First-principles data

We ran DFT-r2SCAN on Sc5IrGa4 in P4/mmm and found that its states at the Fermi level is 0.44 per eV per atom. When Na3Hg2IrO6 in C2/m is calculated with DFT-r2SCAN, the states at the Fermi level is 0.044 per eV per atom.